Computed values

DFT-r2SCAN run on cubic V6MnGa (Pm-3, cubic) finished: plasma frequency ωp = 2.74 eV, root mean square (RMS) electron velocity on the Fermi surface = 2.71 ×10⁵ m/s, electrical resistivity times electron MFP = 19.1 ×10⁻¹⁶ Ω m², transport spin polarisation = -35 %
r²SCAN+U run on TlPuWO6 (Imma) finished: calculated direct gap Eg^dir = 1.50 eV, bandgap calculated with spin–orbit coupling (SOC) = 1.21 eV